Calculations on SmTa26C27 (space group P-3m1) with r2SCAN yield an α_V/3 at 300 K (r2SCAN, full QHA) of 6.8 ×10⁻⁶ K⁻¹ and a degree of cancellation of the positive thermal expansivity contribution by negative-γ phonon modes at T = 300 K (r2SCAN meta-GGA) of 0.00 %.
With r2SCAN, we obtain for Ti₄NbAl (space group P2₁/m, monoclinic) an α_V/3 at 300 K (r2SCAN, full QHA) of 8.3 ×10⁻⁶ K⁻¹ and a degree of cancellation of the positive thermal expansivity contribution by negative-γ phonon modes at T = 300 K (r2SCAN meta-GGA) of 0.00 %.